CuNi2Se6 (C2/m) by PBEsol+DMFT -> linear specific heat coefficient γ 10.431 mJ/(mol K²)
Ge2Hf2Ru (P4/mbm) by PBEsol+DMFT -> linear specific heat coefficient γ 3.380 mJ/(mol K²)
CoGeIrTi (I-4m2) by PBEsol+DMFT -> linear specific heat coefficient γ 5.100 mJ/(mol K²)
NbS4W (Amm2) by PBEsol+DMFT -> linear specific heat coefficient γ 6.738 mJ/(mol K²)
AgCaCoGe2 (F222) by PBEsol+DMFT -> linear specific heat coefficient γ 18.095 mJ/(mol K²)
B4CoCr4Ni (Pmmm) by PBEsol+DMFT -> linear specific heat coefficient γ 22.74 mJ/(mol K²)
Al2TiZr (P4/mmm) by PBEsol+DMFT -> linear specific heat coefficient γ 9.864 mJ/(mol K²)
AlCo4GeIn2 (Pmmm), +1.5% biaxial strain in the (001) plane by PBEsol+DMFT -> linear specific heat coefficient γ 45.568 mJ/(mol K²)
Sn4V (I-42m), +2% uniaxial strain along [100], other dimensions held by PBEsol+DMFT -> linear specific heat coefficient γ 16.630 mJ/(mol K²)
PdS2F (C2221) by PBEsol+DMFT -> linear specific heat coefficient γ 3.176 mJ/(mol K²)
NiV (P4/mmm) by PBEsol+DMFT -> linear specific heat coefficient γ 6.232 mJ/(mol K²)
NTiZr3 (Pm-3m) by PBEsol+DMFT -> linear specific heat coefficient γ 15.255 mJ/(mol K²)
Al3Co4Sn (P4/mmm), on the lattice of Co4Al3Ge by PBEsol+DMFT -> linear specific heat coefficient γ 20.896 mJ/(mol K²)
Co6CuNi5 (Immm) by PBEsol+DMFT -> linear specific heat coefficient γ 268.0 mJ/(mol K²)
CoMoP (P-62m) by PBEsol+DMFT -> linear specific heat coefficient γ 6.783 mJ/(mol K²)
C11b AlCr2 (I4/mmm) by PBEsol+DMFT -> linear specific heat coefficient γ 9.648 mJ/(mol K²)